Computed values

formula, symmetry, method, result
Rh5TlAl4, P4/mmm, hybrid DFT (HSE06), unit-cell volume 140.0 Å³; number of formula units Z 1
Ga4Al2As3Bi3, #156, SG4, unit cell volume 323.3 Å³; number of formula units Z 1
Ta3Nb3Si2, #155, DFT (PBEsol), cell volume V (hexagonal axes) 390.2 Å³; number of atoms in the cell 24
CuMnI3, C2221, r2SCAN+rVV10, unit-cell volume (20 atoms) 660.2 Å³; volume per atom 33.01 Å³
MgCdZn2Te4, #8, PET-OMAD-S (machine-learned potential), unit cell volume 492.3 Å³; number of formula units Z 2
CsCl-type LaMg, -, DFT (r2SCAN), conventional cell volume 62.92 Å³; number of atoms in the cell 2
Al3BAs4, Amm2, DFT (LDA), unit cell volume (Z = 2) 319.3 Å³
Cr4GaAlC2, #187, PET-MAD-S 1.6 (machine-learned potential), volume of the unit cell 87.05 Å³; number of formula units Z 1
Cu2CdGeTeSe3, Cm, r2SCAN+rVV10, volume of the unit cell (Z = 2) 385.0 Å³
SnF4, C2/c, DFT (LDA), volume of the conventional unit cell 215.6 Å³; number of atoms in the cell 20
(SBrF2)(AsF6), P1, r2SCAN+D4, cell volume V 172.5 Å³; number of atoms in the cell 11; volume per atom 15.68 Å³
TiPtS2Se2, #164, vdW-DF-cx, unit cell volume 118.9 Å³; number of formula units Z 1